{"formula": "C14H16CdN2O6", "sg": "P21/c, No. 14", "xc": "r2SCAN+rVV10", "E_exf [meV/Å²]": 20.4, "exfoliation energy E_exf [meV per atom]": 35, "exfoliation energy of the unrelaxed monolayer [meV/Å²]": 31.2, "IE (monolayer) [eV]": 5.59, "monolayer electron affinity [eV]": 1.85}
{"formula": "CLa", "sg": "C2/m, No. 12", "xc": "r2SCAN+rVV10", "E_exf [meV/Å²]": 66.0, "exfoliation energy E_exf [meV per atom]": 244, "monolayer density of states at the Fermi level [per eV per atom]": 0.50, "work function of the layer [eV]": 3.19, "single-layer total magnetization [μB per formula unit]": 0.55}